La4SiSbS2 (Imma) by SevenNet-0 (machine-learned potential) -> volume of the unit cell (Z = 4) 925.1 Å³, volume per atom 28.91 Å³
RbLiTa2O6 (R32) by r2SCAN meta-GGA -> unit cell volume (hexagonal axes) 374.2 Å³, number of formula units Z 3
La8PdGa2 (C2/m) by r2SCAN meta-GGA -> conventional cell volume 674.7 Å³, number of formula units Z 2, volume per atom 30.67 Å³
KMgAgTe2 (I-4m2) by r2SCAN+D4 -> volume of the unit cell 304.8 Å³, number of formula units Z 2
Ru2Cu3Pt5Al4 (Amm2) by r2SCAN meta-GGA -> volume of the unit cell (Z = 2) 394.1 Å³
Mo5RuPtAl (Pmm2) by PET-OMat-S (machine-learned potential) -> cell volume 122.4 Å³, number of atoms in the cell 8
KAuO (I4/mmm) by r2SCAN+rVV10 -> volume of the conventional unit cell (Z = 8) 505.1 Å³
GeScSbSe2Te2 (I-4m2) by SevenNet-0 (machine-learned potential) -> unit cell volume (14 atoms) 401.9 Å³